Calculated properties

[r2SCAN meta-GGA] amorphous FeCoP (atomic ratio Fe:Co:P = 52:23:25) (remark: a learned potential made the glass): ρ = 7.305 g/cm3, average coordination number = 12.13, average nearest-neighbor bond length = 2.533 Å, per-atom formation energy = -0.173 eV/atom
[r2SCAN+rVV10] TaNF2 (P-421m): mass density = 8.01 g/cm3, E_compound − E_competing phases = 72 meV/atom, atomisation energy per atom = 6.27 eV/atom